Computed values

We ran r2SCAN meta-GGA on Nd₂Ta₂O₇Cl₂ (C2/m) and found that its atomic volume is 15 A^3/atom.
When AuSnBi (R-3m) is calculated with BEEF-vdW, the electronic DOS in a window of about ±0.2 eV centered on the Fermi energy is 0.403 states/eV per atom and the total energy with respect to the I4mm structure is 21.87 meV/atom.
When Ca2AgGe2Si (Fmmm) is calculated with r2SCAN meta-GGA, the B0 is 62 GPa.
We ran r2SCAN+U on NaMo₃O₄(PO₄)₃ (P-1) and found that its magnetic moment per atom is 0.0 μB/atom.
When the (100) surface of Ru3Si (P4/mmm) (ending in half a plane of Ru over RuSi) is calculated with r2SCAN meta-GGA, the work function φ is 4.1 eV.
When conduction-band electrons in SnTe (R3m) is calculated with HSE06 + spin-orbit coupling, the maximum power factor divided by relaxation time at room temperature with a Seebeck coefficient magnitude of at least 100 μV/K is 8.3 ×10¹⁰ W/(m K² s) and the maximum power factor divided by relaxation time at 600 K with a Seebeck coefficient magnitude of at least 100 μV/K is 99 ×10¹⁰ W/(m K² s).
We ran LDA (VWN) on W4Mo3 (I4/mmm) (remark: doubtful) and found that its electronic DOS in a window of about ±0.2 eV centered on the Fermi energy is 0.504 states/eV per atom.
When ε-FeSi (P2₁3) is calculated with r2SCAN meta-GGA, the atomic volume is 11 A^3/atom.
We ran r2SCAN+rVV10 on Rb₂PuCl₆ (P6₃mc) and found that its mass density is 3.91 g cm⁻³.
When interstitial H in CaGa2S4 (Fddd) is calculated with r2SCAN with HSE06 band edges, the transition level ε(+/-) measured from the VBM is 2.02 eV and the transition level ε(+/-) measured down from the CBM is 1.94 eV.
We ran r2SCAN meta-GGA on Pd₂RuSe₂ (Ibam) and found that its plasma frequency ωp is 2.03 eV, its rms Fermi velocity ⟨v_F²⟩^(1/2) is 2.88 ×10⁵ m/s, its interconnect figure of merit ρλ is 36.6 ×10⁻¹⁶ Ω m², its lowest Drude plasma frequency is 1.76 eV, its maximum plasma frequency is 2.24 eV and its product of resistivity and electron mean free path along the most favourable axis is 31.3 ×10⁻¹⁶ Ω m².
We ran r2SCAN meta-GGA on Cu₂Mo₂O₅ (P2₁/c) (remark: the magnetic order is undecided) and found that its largest local moment is 0.36 Bohr magnetons, its magnetisation μ0M is 0.05 T, its abs(P(EF)) is 31 % and its energy of the lowest non-ferromagnetic order relative to the ferromagnetic state is 0.0 meV per magnetic atom.
We ran r2SCAN meta-GGA on CsPtOsO₆ (Imma) and found that its m(Pt) is 0.12 Bohr magnetons and its m(Os) is 0.03 Bohr magnetons.
We ran r2SCAN+rVV10 on La4BiAsTe2 (P2/m) and found that its electronic density of states N(EF) with SO coupling is 0.47 per eV per atom.
We ran r2SCAN+rVV10 on Ag₂AtF·H₂O (P2₁) and found that its number of 6p electrons per astatine atom in filled states is 5.3, its astatine 6p band centre (filled states only, valence band top at zero) is -2.42 eV, its number of 2p electrons per fluorine atom in filled states is 5.7 and its fluorine 2p band centre (filled states only, valence band top at zero) is -3.89 eV.
When CsZr3InBi4 (P6/mmm) is calculated with r2SCAN+rVV10 (remark: the magnetic order is undecided), the magnetic moment per atom is 0.1 μB/atom.
We ran r2SCAN meta-GGA on GdP₅ (P2₁/m) and found that its θCW is -8.0 K.
When Cu₃AgIn₅ (I-4m2) is calculated with DFT (PBEsol), the electronic DOS in a window of about ±0.2 eV centered on the Fermi energy is 0.305 states/eV per atom.
When MgIn₂Cl₄ (C2/m) is calculated with DFT (PBEsol), the static dielectric constant ε0 is 19.
We ran optB86b-vdW on BiInS (C2/m) and found that its magnetic moment per atom is 0.0 μB/atom.
We ran r2SCAN+rVV10 on Sn(100) deposited on LaBi(100) and found that its work of separation is 0.91 J m-2, its shortest interatomic distance across the interface is 3.10 Å and its ΔΦ (film relative to the substrate) is 0.32 eV.
When Na₂Ag₂MnCl₆ (C2/m) is calculated with r2SCAN+U+rVV10, the electron effective mass in a direction tilted 10 degrees from the perpendicular to the ab plane is 0.38 m₀, the me*[010] is 0.39 m₀ and the effective electron mass at 10° to the a direction is 0.44 m₀.
When HfTaSnTe₆ (P3m1) (-3% uniaxial strain along [1-100]) is calculated with r2SCAN+D3(BJ), the cell length a is 3.852 Å, the c lattice constant is 20.45 Å, the mass density is 7.708 g cm⁻³, the mean NN distance is 2.851 Å, the d_min(Te–first shell) is 2.812 Å and the distance from tellurium to the furthest atom in its first coordination sphere is 2.902 Å.
We ran r2SCAN+rVV10 on KMgF₃(100) deposited on ZnCl₂(010) and found that its work of separation is 0.413 J m-2, its shortest interatomic distance across the interface is 1.96 Å and its interfacial dipole is -1.47 eV.